MnP2S6 (space group C2) / r2SCAN+rVV10 and HSE06 (remark: signs depend on the cell's orientation) / e14 coefficient -0.01 C/m² / e16 coefficient -0.13 C/m² / e21 coefficient -0.13 C/m² / e22 coefficient 0.14 C/m² / e23 coefficient -0.02 C/m² / e25 coefficient -0.02 C/m²
sodium lead oxide Na6PbO5 (space group I4mm) / r2SCAN meta-GGA (remark: signs depend on the cell's orientation) / e15 coefficient -0.01 C/m² / e31 coefficient -0.06 C/m² / e33 coefficient -0.47 C/m²